Q: What does r²SCAN+rVV10 give for BaCu3Te3 in P63/m?
A: The DOS at the Fermi level is 0.50 per eV per atom.

Q: What does LAK give for MoN in P63/mmc (remark: doubtful: the average over energy may be far from the value at the Fermi level itself, and can even change the other way)?
A: The electronic density of states near the Fermi level (within about 0.4 eV) is 0.373 states/eV per atom.

Task: estimate the r²SCAN+U result for orthorhombic YFeO3 in Pnma (at 300 K).
Answer: median phonon mean free path for heat conduction 41 nm, median speed of heat-carrying phonons 3.5 km s⁻¹ and median lifetime of the phonons responsible for heat conduction 9.8 ps

Task: estimate the r²SCAN+rVV10 result for Tl2Cr2GeSe6 in C2/m.
Answer: effective mass of conduction electrons along a direction inclined 10° to the reciprocal lattice vector a* 1.0 m₀, electron effective mass m_e* along the b direction 1.7 m₀ and electron effective mass along a direction 10° from [001] 1.8 m₀

Task: estimate the r²SCAN result for Ba16CrGe16Si15 in R3 (remark: the magnetic order is undecided).
Answer: maximum atomic magnetic moment μ_max 3.60 Bohr magnetons, μ_0M 0.04 T, unsigned degree of spin polarisation at E_F 68 % and energy of the lowest non-ferromagnetic order relative to the ferromagnetic state 4 meV per magnetic atom

Q: What does r²SCAN give for Y6Ge2Se3S in C2/m?
A: The ε_2 at 0.5 eV excluding the intraband (Drude) term is 5.7, the ε_2 at 0.75 eV excluding the intraband (Drude) term is 3.0, the ε_2 at 1 eV excluding the intraband (Drude) term is 2.3, the ε_2 at 1.25 eV excluding the intraband (Drude) term is 3.7, the ε_2 at 1.5 eV excluding the intraband (Drude) term is 5.8 and the ε_2 at 2 eV excluding the intraband (Drude) term is 8.0.

Q: What does DSH give for palmierite-type Ba3Nb2O8 ((10-10) plane strained biaxially by -1%)?
A: The calculated direct band gap is 7.702 eV.

Q: What does HSE06 give for MnGeBr4 in C2/m?
A: The calculated energy band gap is 3.45 eV.

Q: What does r²SCAN give for the (101) surface plane of Sr2SiS4 in P21?
A: The surface energy per unit area is 0.42 J/m².

Task: estimate the PBEsol result for the (11-20) surface plane of TiCuAl2 in R-3m (7.1-Å-thick slab).
Answer: surface energy per unit area 1.43 J/m²

Q: What does r²SCAN+rVV10 give for 193Ir Mössbauer spectroscopy of low-temperature triclinic IrTe2?
A: The mean IS (vs. metallic Ir) is -0.39 mm/s.

Task: estimate the r²SCAN result for MnGaSi in I4/mmm.
Answer: shear modulus μ 88.9 GPa, E 223 GPa, Poisson coefficient 0.26, calculated density 6.40 g/cm3, bulk modulus under hydrostatic loading 153 GPa and elastic anisotropy (universal index) 0.38

Task: estimate the r²SCAN result for ScCoRu in Imma.
Answer: plasma frequency ω_p 3.77 eV, Fermi velocity v_F (rms) 4.17 ×10⁵ m/s, resistivity–mean free path product (ρλ) 15.4 ×10⁻¹⁶ Ω m², lowest Drude plasma frequency 2.97 eV, ħω_p (max) 4.28 eV and product of resistivity and electron mean free path along the most favourable axis 12.1 ×10⁻¹⁶ Ω m²

Q: What does r²SCAN give for LaYPdGa in Amm2 (remark: metallic, and in good metals electrons carry most of the heat)?
A: The carrier thermal conductivity at 300 K according to the Wiedemann–Franz law is 9.2 W/m-K, the Pugh ratio (K/G) is 2.79, the longitudinal wave speed c_L is 3.90 km s⁻¹, the transverse acoustic velocity is 1.92 km s⁻¹, the Debye velocity is 2.16 km s⁻¹, the θ_D is 219 K and the κ_L,min is 0.50 W/m-K.

Q: What does OFR2 give for Ni7Pd3 in C2/m?
A: The volume per atom is 11.8 Å³ per atom.

Q: What does r²SCAN+rVV10 give for HgSb2 in Cmcm?
A: The (ρλ)_max (worst transport axis) is 34.6 ×10⁻¹⁶ Ω m².

Task: estimate the r²SCAN with HSE06 band edges result for the F_i defect in BaZrF6 in Cmme.
Answer: photoluminescence linewidth at 300 K for recombination of a conduction-band electron with the defect in charge state 0 0.99 eV

Q: What does DD-RSH-CAM give for C6H4N2Se in P21/c (at 6 GPa)?
A: The calculated energy band gap is 4.81 eV.

Task: estimate the G0W0+BSE result for beta-cristobalite AlPO4 in F-43m.
Answer: electron–hole binding energy of the lowest direct excitonic state 1.586 eV and RI at 589 nm (incl. excitons) 1.440
When AlPO4 (berlinite) is measured, the refractive index is 1.529 (at 589 nm, single tabulated index).

Task: estimate the r²SCAN+rVV10 result for Ru(HF2)F3 in C2/c.
Answer: mean atoms-in-molecules (AIM) charge on Ru 2.20 e, mean atoms-in-molecules (AIM) charge on H 0.74 e and mean atoms-in-molecules (AIM) charge on F -0.59 e

Task: estimate the r²SCAN+rVV10 result for bilayer GaSe.
Answer: interlayer normal stiffness 40.5 GPa/nm, interlayer shear force constant per unit area 11.8 GPa/nm and interlayer gap between outermost atomic planes 3.30 Å

Q: What does r²SCAN give for KO2 in P21/c?
A: The E_hull is 0.0 meV per atom, the cohesive energy E_c is 3.12 eV atom⁻¹ and the calculated density is 2.34 g/cm3.
In the lab, KO2 (tetragonal, I4/mmm) shows a density of 2.16 g/cm³.

Task: estimate the r²SCAN+rVV10 result for pyrochlore Pb2Ta2O7.
Answer: E_form -2.50 eV atom⁻¹

Q: What does r²SCAN give for WMnP2 in P63/mmc?
A: The average Bader volume per W atom is 14.0 Å³, the average Bader volume per Mn atom is 9.7 Å³ and the average Bader volume per P atom is 16.1 Å³.